Calculated properties

crystal  symmetry  method  volume of the conventional unit cell (hexagonal axes, Z = 6) [Å³]  volume per atom [Å³]
boron subphosphide  R-3m  r2SCAN-L  366.2  8.720